Formula & Space group & Theory & Result \\
\hline
TiPtSi2 & Pmma & DFT (r2SCAN) & unit cell volume (Z = 2) 118.7 Å³; volume per atom 14.84 Å³ \\
AgCu & P4/nmm & DFT (r2SCAN) & unit cell volume 57.62 Å³; number of atoms in the cell 4; volume per atom 14.40 Å³ \\
B11 ZrAg & P4/nmm & DFT-PBEsol & unit cell volume (4 atoms) 77.51 Å³; volume per atom 19.38 Å³ \\
O₂Sn & R32 & PBEsol+D3(BJ) & unit cell volume (hexagonal axes, 27 atoms) 685.7 Å³ \\
YAl7N8 & Cm & DFT (r2SCAN) & unit cell volume 361.0 Å³; number of formula units Z 2 \\
Cu3Au-type Ir₃Zr & - & optB88-vdW & unit cell volume (Z = 1) 62.99 Å³ \\
O₂RbYb & R-3m & MACE-MPA-0 (machine-learned potential) & unit cell volume (hexagonal axes) 209.8 Å³; number of atoms in the cell 12 \\
CoFe₂Ti₃ & Cm & MACE-MPA-0 (machine-learned potential) & unit cell volume 162.5 Å³; number of formula units Z 2 \\